1. SnCuF8 in Cmmm, #65: optB86b-vdW volume 14 Å³ per atom
2. wurtzite BN, C replacing N (CN), sublattice concentration 1/36: DFT-PBE substitution energy 4.1 eV
3. PdBrCl in P-1, #2: DFT-HSE06 calculated least direct gap 2.42 eV
4. HfPd2Li in Fm-3m: DFT-PBEsol elastic constant C44 37.12 GPa, Poisson's ratio (Hill average) 0.456
5. CuRu2Zr6 in I4/mcm, #140, ISPIN = 1: DFT-r2SCAN volume 20 Å³ per atom
6. auricupride (Cu3Au), at a pressure of 12 GPa: DFT-PBEsol Poisson's ratio (Hill average) 0.360, longitudinal speed of sound in a polycrystal 4.983 km/s, transverse speed of sound in a polycrystal 2.333 km/s, elastic Debye temperature 341.2 K [measured: Cu3Au (Pm-3m) at ambient pressure: Debye temperature 284 K]
7. Zn5Ca in P6/mmm, #191: PBEsol+D3(BJ) density of states within about 0.2 eV of the Fermi level 0.317 states/eV per atom
8. Ag11Sb in R-3m, (0001) surface: DFT-r2SCAN work function 4.4 eV
9. Ti3ZrSi2Ge2 in Pmm2, #25: SCAN (remark: doubtful: it includes the strain energy of another functional's geometry) energy of formation -0.5 eV per atom
10. LaPbO2Cl in Cmcm, #63: DFT-r2SCAN electronic permittivity by r2SCAN 4.56
11. HgCdBeP3N7 in R3m: DFT-r2SCAN net moment 0.0 μB per atom
12. AgSb in P3m1, #156: PET-OMat-S (machine-learned potential) (remark: doubtful: it relaxed to a cell whose proportions differ from the given one's by over 8%) volume 25 Å³ per atom